Simulation summary

- TbNaO2 [I41/amd]: r²SCAN (remark: 4f moments left out) net magnetization 0.00 μ_B/atom
- V3ZrO8 [Cm]: r²SCAN net magnetization 0.25 μ_B/atom
- Pd4VHf2As4 [Pm]: r²SCAN net magnetization 0.13 μ_B/atom
- Al2GaSi2C2N3 [Imm2]: r²SCAN net magnetization 0.00 μ_B/atom
- AmRb4O4 [C2/m]: r2SCAN+rVV10 net magnetization 0.00 μ_B/atom
- Rb2CuICl3 [Aea2]: r2SCAN+U+rVV10 net magnetization 0.00 μ_B/atom
- Fe2Ba2NaN3 [C2/c]: r²SCAN net magnetization 0.00 μ_B/atom
- VSn3S8 [P3m1]: r2SCAN+D3(BJ) net magnetization 0.08 μ_B/atom
- Ru5Co3 [P3m1], (11-20) surface, 6.6 Å film: HSE (remark: doubtful: the cells may be in different spin or electronic states, so their differences needn't come from the stated change) net magnetization 1.26 μ_B/atom
- NiPSe [P21/c]: r²SCAN net magnetization 0.00 μ_B/atom
- PtCrF6 [P-1], with the lattice vectors of CuPtF6: r²SCAN net magnetization 0.25 μ_B/atom
- ThTe [Pm-3m]: r2SCAN+rVV10 net magnetization 0.00 μ_B/atom
- Sc5CoSn3 [P63/mcm]: r²SCAN net magnetization 0.08 μ_B/atom
- Cr2NiAg2S6 [C2/m]: r²SCAN net magnetization 0.00 μ_B/atom
- MnS3O9 [Cc]: r2SCAN+U net magnetization 0.00 μ_B/atom
- Nb3BaS6 [P-62m]: r²SCAN net magnetization 0.00 μ_B/atom